Calculated properties

With PBE, we obtain for L12 Ag3Au [Pm-3m] (on the lattice of Ag3In) an average DOS within approximately ±0.2 eV of the Fermi level of 0.274 states/eV per atom and an average band velocity magnitude at E_F of 10.51 10⁵ m/s.

With r2SCAN, we obtain for Na2GeTeO6 [P21/c] a ρ of 5.50 g/cm3, a ΔE vs. competing phases of 112 meV per atom and an E_coh per atom of 4.11 eV/atom.